Calculations on the (10-10) facet of Zr2SnN [No. 194] with r2SCAN (remark: on (10−10), O next to Zr, H to N and Zr) yield a r2SCAN H2O* dissociation barrier of 0.55 eV and a H2O dissociation TS energy (r2SCAN) of -0.24 eV.